{"compound": "ordered Zn0.5Hg0.5Te", "space_group": "No. 115", "method": "Stillinger-Weber (force field)", "atomic volume [Å³ per atom]": 30.9}
{"compound": "LaScGe", "space_group": "No. 139", "method": "r2SCAN meta-GGA", "atomic volume [Å³ per atom]": 26.1}
{"compound": "NaCu4S4", "space_group": "No. 12", "method": "r2SCAN meta-GGA", "atomic volume [Å³ per atom]": 18.6}
{"compound": "LaSeBr", "space_group": "No. 29", "method": "r2SCAN+rVV10", "atomic volume [Å³ per atom]": 31.6}